First-principles data

Task: estimate the derived from the Bethe-Salpeter equation (on r2SCAN's bands, from G0W0's gap), with any spin-orbit correction result for βII-VLi3O4 (gap: G0W0).
Answer: lowest bright exciton energy (incl. any SOC shift) 4.53 eV